DFT results

formula & symmetry & case & method & remark & result \\
\hline
Ta5AuS & F-43m & - & DFT (r2SCAN) & - & tantalum 5d density of states at the Fermi energy per eV per tantalum atom 0.60; gold 5d density of states at the Fermi energy per eV per gold atom 0.081; sulfur 3p density of states at the Fermi energy per eV per sulfur atom 0.064 \\
SrBi2ZrO6 & R3 & electrons & HSE06 with spin–orbit coupling & - & S (600 K, doping 1e+18 cm⁻³) -673 μV/K; S (600 K, doping 1e+19 cm⁻³) -475 μV/K; S (600 K, doping 1e+20 cm⁻³) -279 μV/K; S (600 K, doping 1e+21 cm⁻³) -101 μV/K \\
Ta4CuSi & I422 & - & DFT (r2SCAN) & - & V/N 16 Å³ per atom \\
Al5As3Se3 & Pmm2 & T = 600 K & DFT (r2SCAN) & - & phonon thermal conductivity in the a direction inside one 100 nm grain 7.2 W/m-K; phonon thermal conductivity in the b direction inside one 100 nm grain 2.6 W/m-K; intragranular κ_lat along the c axis (grain size 100 nm) 3.7 W/m-K \\
Sr3ZnSn2 & Pnma & - & DFT (r2SCAN) & - & mean Bader charge on strontium atoms 1.33 e; mean Bader charge on zinc atoms -0.45 e; mean Bader charge on tin atoms -1.78 e \\
Co2SiGe2 & P-3m1 & - & DFT (LDA) & without LO-TO splitting & ω_max(Γ) 339 cm⁻¹ \\
PdRh3Te6 & R3 & - & DFT (r2SCAN) & - & maximum ρλ over the transport axes 25.2 ×10⁻¹⁶ Ω m² \\
OsSbSe & P21/c & holes & r²SCAN with spin–orbit coupling & The undoped crystal's own electrons and holes change the coefficient by 10 μV/K or more up to 10¹⁸ per cm³ at 900 K, and the second set's often at heavier doping and lower temperature too. Those values hang on the gap, and on giving electrons and holes the same relaxation time. r2SCAN usually makes a gap too narrow. HSE06 gives these bands a gap of 1.63 eV & maximum PF/τ at 300 K 20 ×10¹⁰ W/(m K² s); maximum PF/τ at 600 K 35 ×10¹⁰ W/(m K² s); maximum PF/τ at 900 K 39 ×10¹⁰ W/(m K² s) \\
ZnSnF4 & P-1 & - & r²SCAN+rVV10 & - & V/N 13 Å³ per atom \\
trigonal SiTe2(01-11)/triclinic HfZrO4(110) [baddeleyite (110)] interface & - & - & r²SCAN+rVV10 with HSE06 band edges & this method failed a lab check: a barrier's change between two metals on one substrate & ΦBn 2.31 eV; ΦBp 3.06 eV \\
Mn6FeCo & P4/mmm & - & DFT (r2SCAN) & - & net spin moment 1.1 μB/atom \\
Cs2LaPuSe4 & P2/m & - & r²SCAN+rVV10 & - & energy above the convex hull 4 meV/atom; E_coh 4.50 eV per atom; D_calc 5.76 g/cm³; E_form (SOC) -1.949 eV per atom \\
Zr4SiGe7 & Cm & - & DFT (r2SCAN) & - & V/N 18 Å³ per atom \\
Gd3AuO6 & P-1 & T = 300 K & DFT (r2SCAN) & - & ω at 50% κph accumulation 44 cm⁻¹; ω at 90% κph accumulation 143 cm⁻¹ \\
PbHg3Te4 & R3m & - & LAK & doubtful: the gap is so narrow that the bands may be inverted & electron effective mass m* 0.06 m_e \\
Y2Ni4RhGa3 & P-4m2 & - & DFT (r2SCAN) & - & modulus of elasticity in shear 38.1 GPa; Young's modulus 104 GPa; Poisson ratio (ν) 0.37; D_calc 7.65 g/cm³; bulk modulus of elasticity 130 GPa; elastic anisotropy (universal index) 1.3 \\
film of 4H SiC(10-10) on orthorhombic Cu2CdGeS4(110) & - & - & r²SCAN+rVV10 & - & work of separation W_sep 1.71 J/m2; smallest cross-interface atomic separation 1.84 Å; interfacial dipole 0.09 eV \\
titanite-type CaAlTaO5 & - & neutral vacant Ta site (Va(Ta)), Ta-rich conditions & DFT (r2SCAN) & - & formation enthalpy 17.1 eV \\
CdBrCl & Pnma & - & r²SCAN+rVV10 & - & energy of the next band above the CBM at the same k-point, relative to the CBM 1.12 eV; minimum VB1–VB2 splitting over states near the VBM 0.00 eV; hole effective mass in the lightest direction 1.27 m_e; maximum eigenvalue of the hole effective-mass tensor 6.02 m_e; depth of the highest opposite-spin valence state below the valence band maximum 0.00 eV; energy separation between the highest and second-highest valence bands at the VBM k-point 0.06 eV \\
In2GaF5 & C2/c & Sn on the In site (Sn(In)) & r²SCAN+rVV10 with HSE06 band edges & further charges may be stable & unpaired electron count at charge +1 0.00; unpaired electron count at charge 0 1 \\
Y3Rh9In3Si2 & P-62m & - & DFT (r2SCAN) & - & imaginary part of the interband dielectric function at 0.5 eV 51; imaginary part of the interband dielectric function at 0.75 eV 44; imaginary part of the interband dielectric function at 1 eV 35; imaginary part of the interband dielectric function at 1.25 eV 32; imaginary part of the interband dielectric function at 1.5 eV 27; imaginary part of the interband dielectric function at 2 eV 19 \\
Ce5Si3 & I4/mcm & - & DFT (r2SCAN) & - & maximum ρλ over the transport axes 40.1 ×10⁻¹⁶ Ω m²; spin polarisation of the current -41 % \\
SrAgRhF6 & P312 & - & r²SCAN shifted to the HSE06 gap & - & photon energy hν at the 1 per micron onset of direct absorption 4.34 eV; computed absorption edge offset above Eg 0.06 eV; photon energy hν at the 10 per micron onset of direct absorption 7.81 eV; direct optical absorption coefficient α at λ = 589 nm 0.00 per μm; photovoltaic efficiency limit of a 0.5 μm film from direct optical transitions 0.0 % \\
LaCrFeC2 & I-4m2 & - & DFT (r2SCAN) & - & density of electronic states at εF 0.44 per eV per atom \\